Simulation summary

compound	symmetry	theory	DOS at the Fermi level [per eV per atom]
cubic FeCrAs	F4̄3m, No. 216	r2SCAN	0.44
La2AgSn	P4/mmm	r2SCAN	0.70
orthorhombic Ga₆Mn₆Sc	Imm2, No. 44	r2SCAN	0.46
cubic CuRhY₂	Fm3̄m, No. 225	r2SCAN	0.60